{"compound": "La₂GeS₅", "space_group": "P2₁/c, monoclinic", "method": "r²SCAN", "La RMS displacement per axis at 298 K [Å]": 0.093, "Ge RMS displacement per axis at 298 K [Å]": 0.090, "S RMS displacement per axis at 298 K [Å]": 0.101}